First-principles data

At the r2SCAN with HSE06 band edges level, the point defect Ca_i in CaFe2O4-type Co2CaO4 (remark: further charges may be stable) shows an unpaired electron number in the q = +2 state of 0.00, an unpaired electron number in the q = +1 state of 1 and an unpaired electron number in the q = 0 state of 0.00. According to hybrid DFT (HSE06), tetragonal Sn3Ti2O10 (P-421m, No. 113) has a calculated bandgap of 3.46 eV. At the DFT (r2SCAN) level, monoclinic Sn3AuY3 (C2/m, No. 12) shows a D(EF) of 0.44 per eV per atom. At the DD-RSH-CAM level, the point defect C_N in triclinic Ga3ZnON3 (P1, No. 1) (1a (0.49, 0.5, 0.19)) shows a (−1/0) defect level above the top of the valence band of 1.29 eV and a (−1/0) defect level below the bottom of the conduction band of 1.92 eV. At the DFT (r2SCAN) level, tetragonal Pd2RuNb (P4/mmm, No. 123) shows a CIELAB lightness L* of 85, a color coordinate a* of 1, a b* coordinate in CIELAB colour space of 1 and a C*ab of 1. According to DFT (r2SCAN), the (116) surface of YHf2Re6 (I41/amd) has a surface energy per unit area of 2.77 J m⁻². At the DFT (r2SCAN) level, the (101) surface plane of tetragonal AgLaOS (P4/nmm, No. 129) (terminated by La over AgO, from the bulk band edges) shows a valence band maximum below the vacuum level of 3.62 eV. At the DFT (r2SCAN) level, rhombohedral CuRb5As2 (R-3m, No. 166) shows a formation energy from the elements of -0.42 eV/atom. At the r2SCAN+rVV10 level, Al2O3–Na2O glass (71 mol% Al2O3, 29 mol% Na2O) (remark: a learned potential made the glass; this method failed its lab check; its conductivities tend to be low) shows an Allen-Feldman thermal conductivity at 100 K of 0.519 W m-1 K-1, an Allen-Feldman thermal conductivity at 150 K of 0.759 W m-1 K-1, an Allen-Feldman thermal conductivity at 200 K of 0.928 W m-1 K-1, an Allen-Feldman thermal conductivity at 250 K of 1.05 W m-1 K-1, an Allen-Feldman thermal conductivity at 400 K of 1.25 W m-1 K-1 and an Allen-Feldman thermal conductivity at 500 K of 1.31 W m-1 K-1. At the DFT (r2SCAN) level, tetragonal ReEuBa2O6 (I4/m, No. 87) shows a n(Ba 5p) per atom summed over filled states of 5.9, a barycentre of the filled part of the Ba 5p band referenced to the Fermi energy of -13.48 eV, a n(Eu 5d) per atom summed over filled states of 1.2, a barycentre of the filled part of the Eu 5d band referenced to the Fermi energy of -4.74 eV, a n(Eu 4f) per atom summed over filled states of 6.6 and a barycentre of the filled part of the Eu 4f band referenced to the Fermi energy of -0.54 eV. According to DFT (r2SCAN), hexagonal Ru3PrB2 (P6/mmm, No. 191) has an average Bader charge of Pr of 1.47 e, an average Bader charge of Ru of -0.27 e and an average Bader charge of B of -0.32 e. According to DFT (r2SCAN), CeNi4Al (Cmmm) has a n(Al 3p) per atom summed over filled states of 2.4 and a barycentre of the filled part of the Al 3p band referenced to the Fermi energy of -3.38 eV. According to DFT (r2SCAN), La2MgSiO6 (R-3) has a calculated minimum vertical gap between the valence and conduction bands of 4.63 eV. At the DFT (r2SCAN) level, cubic Ti3Te (Pm-3m, No. 221) shows an unscreened free-carrier plasma energy ħω_p of 2.99 eV, a first (lowest) plasmon energy of 17.75 eV, a Q_LSP (−ε′/ε″) at 633 nm of 0.07, a solar energy absorption of an opaque layer of 42 %, a T_lum (film thickness 10 nm) of 22 % and an avg. Im ε_inter for λ from 800 to 2500 nm of 38. According to DFT (PBEsol), LiNbO3-type TiZnO3 (+3% biaxial strain parallel to (0001), zero out-of-plane strain) has a static dielectric constant of 46.6. Experiment gives unstrained TiZnO3 (R-3) a static permittivity of 20 (at 1 MHz). At the r2SCAN+rVV10 level, La2ThPuSe4 (P2/m) shows a magnetization M of 0.00 Bohr magnetons per atom.